Calculated properties

Ga$_6$AlP$_6$Sb (R3m) | r2SCAN meta-GGA | unit cell volume (hexagonal axes) 898.9 Å³ | number of atoms in the cell 42
Y$_2$O$_3$ (P6/mmm) | DFT (PBEsol) | unit cell volume (5 atoms) 90.81 Å³
CoZnOTe (R3m) | DFT (PBE) | conventional cell volume (hexagonal axes, 12 atoms) 202.9 Å³ | volume per atom 16.91 Å³
TcCo$_3$ (P6$_3$/mmc) | r2SCAN meta-GGA | cell volume 90.80 Å³ | number of formula units Z 2
Sn5Ge (P42/n) | r2SCAN meta-GGA | unit cell volume 408.7 Å³ | number of atoms in the cell 12 | volume per atom 34.06 Å³
Sr$_3$WO$_6$ (Fm-3m) | r2SCAN meta-GGA | unit cell volume 614.0 Å³ | number of atoms in the cell 40
KLi2AsS4 (I-42m) | r2SCANh | cell volume 357.5 Å³ | number of atoms in the cell 16
Cd$_3$MgS$_2$Se$_2$ (Cmm2) | DFT (PBEsol) | unit cell volume 414.3 Å³ | number of formula units Z 2 | volume per atom 25.89 Å³
Zn₄SSeTe₂ (P3m1) | DFT (PBEsol) | volume of the conventional unit cell 193.7 Å³ | number of formula units Z 1 | volume per atom 24.21 Å³
YSc$_4$AlIn$_2$N$_8$ (Pm) | DFT (PBE) | volume of the unit cell 192.5 Å³ | number of atoms in the cell 16
ordered Sn$_{0.5}$Si$_{0.5}$P (R3m) | rev-vdW-DF2 | unit cell volume (hexagonal axes) 307.8 Å³ | number of atoms in the cell 12 | volume per atom 25.65 Å³
CsAgZnS$_2$ (Cmme) | r2SCAN+rVV10 | volume of the unit cell (20 atoms) 512.8 Å³ | volume per atom 25.64 Å³
NaPt$_2$Se$_3$ (P6$_3$mc) | r2SCAN meta-GGA | unit cell volume 550.8 Å³ | number of atoms in the cell 24
Ti$_2$GeO$_5$ (P2$_1$/c) | r2SCAN+U+rVV10 | conventional cell volume 374.1 Å³ | number of atoms in the cell 32
HfSi3C2Ge2 (P3m1) | PET-OMat-S (machine-learned potential) | unit cell volume (8 atoms) 137.3 Å³
TiSnSe$_4$O$_{12}$ (P-1) | r2SCAN meta-GGA | volume of the conventional unit cell 260.6 Å³ | number of atoms in the cell 18 | volume per atom 14.47 Å³